First-principles data

In experiments on Pt0.5Ni0.5 (alloy, disordered fcc, Fm-3m), the band gap is 0 eV (a metal, no gap) and the Sommerfeld coefficient is 12.81 mJ/(mol K²) (polycrystal, disordered, low-temperature specific heat). PBEsol+DMFT at 600 K with a fixed double counting, paramagnetic gives rhombohedral NiPt (R-3m) (double counting: fixed, bands: pbesol, kelvin: 600) a paramagnet's gap by DMFT of 0.0 eV, a mass enhancement by DMFT of 2.03, an electronic heat capacity coefficient γ by DMFT, per formula unit of 20.8 mJ/(mol K²), a paramagnet's largest lasting local moment along one axis by DMFT of 0.46 μB and a largest instantaneous local moment along one axis by DMFT of 1.06 μB.